Calculated properties

Formula & Symmetry & System & Theory & Remark & Result \\
\hline
tetragonal Ag$_{3}$BaSi & I4mm, tetragonal & - & r2SCAN meta-GGA & - & states at the Fermi level 0.34 per eV per atom \\
orthorhombic RbO$_{2}$Cl & Cmcm, orthorhombic & ε$_{biax}$ = +1% in the (001) plane, all other strains zero & r²SCAN+D4 & - & energy relative to the unstrained cell 0.678 meV/atom; mean in-plane stress, positive in tension 0.536 GPa \\
monoclinic C$_{13}$H$_{17}$BCl$_{2}$N$_{2}$ & Cc, monoclinic & - & r²SCAN+rVV10 & - & elastic constant (C46) -1.2 GPa \\
Mo(110) on MoC(10−10) (tungsten carbide structure) & - & - & r²SCAN+rVV10 & - & work of separation 5.96 J/m²; work of adhesion (at most twice the metal's surface energy) 5.96 J/m²; contact angle 39.8 degrees; spacing 1.56 Å \\
PdBaTeO₆ & P312 & substitutional Ho on the Pd site & r²SCAN with HSE06 band edges & further charges may be stable; 4f levels left out & transition level above valence band (0/-1) 1.03 eV; transition level below conduction band (0/-1) 2.29 eV \\
orthorhombic VNb$_{4}$B$_{6}$ & Cmmm, orthorhombic & - & r2SCAN meta-GGA & - & site moments (V) 0.08 μB \\
tetragonal CdPbF$_{4}$ & P4/mmm, tetragonal & - & HSE06 hybrid DFT & - & calculated least direct gap 5.25 eV; calculated band gap with spin-orbit coupling 4.43 eV; calculated least direct gap with spin-orbit coupling 5.11 eV \\
tetragonal Ru$_{5}$V$_{4}$Sc & P4/mmm, tetragonal & - & r2SCAN meta-GGA & - & states at the Fermi level 0.91 per eV per atom \\
trigonal Be$_{2}$MgSi$_{2}$ & P-3m1, trigonal & - & r²SCAN+rVV10 & - & shear modulus 33 GPa; Young's modulus 86 GPa \\
tetragonal GeS$_{2}$ (germanium disulphide) & P4$_{2}$/nmc, tetragonal & $\mathrm{As_{Ge}}$ & DD-RSH-CAM & - & transition level above valence band (+1/0) 1.60 eV; transition level below conduction band (+1/0) 1.20 eV; transition level above valence band (0/-1) 1.72 eV; transition level below conduction band (0/-1) 1.09 eV \\
rhombohedral SnRbP & R3m, rhombohedral & - & DFT (PBEsol) & - & hole mass (harmonic mean over directions) 0.331 m_e; shear modulus (Hill average) 18.62 GPa; Young's modulus (Hill average) 46.36 GPa; elastic constant C11 61.74 GPa; elastic constant C12 20.72 GPa \\
K2NaPO4 & I-4 & - & r2SCAN meta-GGA & - & energy above hull 31 meV/atom; cohesive energy 4.55 eV/atom; density 2.64 g/cm³ \\
tetragonal Cd$_{2}$Ti & I4/mmm, tetragonal & NM calculation & r²SCAN+rVV10 & - & energy of formation 0.0 eV per atom \\
orthorhombic Co$_{2}$Mn$_{2}$YLaP$_{4}$ & C222, orthorhombic & - & rev-vdW-DF2 & - & density of states within about 0.2 eV of the Fermi level 0.553 states/eV per atom \\
tetragonal Ag$_{2}$ZrMg$_{3}$ & P4/mmm, tetragonal & - & r2SCAN meta-GGA & - & volume 20 Å³ per atom \\
Mg2CoV2O8 & Cmce & at 600 K & r²SCAN+U & - & cubic forces at classical thermal displacements percent of harmonic 21; four phonon percent of heat carrying phonons scattering 8; tunnelling percent of conductivity 19 \\